formula  space group  functional  formation energy [eV/atom]
Cu2CoO3  #59  r2SCAN+U  -0.94
ScIr3B4  #176  r2SCAN+rVV10  -0.63
CaMgPN3  Cc  r²SCAN  -1.18
ZrSiC2  #160  rev-vdW-DF2  -0.02
LuInI4  #13  r²SCAN  -1.20
Fe5Nb2O12  #146  r2SCAN+rVV10  -2.11
CsNiH2  Cmcm  r²SCAN  -0.18
LiBeH2(BH4)  #5  r²SCAN  -0.19
TmMg3  #194  PBE  -0.03
Mg8Pb3Si  Pm-3m  PBEsol  -0.09
Cu2InNbSe4  #40  r²SCAN  -0.58
Ba2Rh9B6  P6/mmm  r²SCAN  -0.51
SnTa2O5Cl2  I4/mmm  r2SCAN+rVV10  -2.38
LaMnSiN3  #8  r²SCAN  -1.17
Tl3W2Br9  #8  r2SCAN+rVV10  -0.71
LiMgPO4  I-4  r²SCAN  -2.66